Within r2SCAN, SnAuAgIn (P42/mmc, tetragonal) is found to have a DOS within ~0.2 eV of E_F of 0.380 states/eV per atom.
Within r²SCAN+SOC, TaNb2Mo (Immm, orthorhombic) is found to have a DOS within ~0.2 eV of E_F of 0.906 states/eV per atom and a mean Fermi velocity ⟨v_F⟩ of 4.689 10⁵ m/s.
Within HSE06+D3(BJ), NbW2S3Te3 (Cm, monoclinic) (+2.4% biaxial strain in the (100) plane) is found to have a DOS within ~0.2 eV of E_F of 0.259 states/eV per atom.
Within r2SCAN, Hf4FeCu3 (Pmmm, orthorhombic) (+0.8% biaxial strain in the (001) plane) (remark: doubtful: a missing or small moment may come from starting with too little spin, or none) is found to have a DOS within ~0.2 eV of E_F of 0.938 states/eV per atom.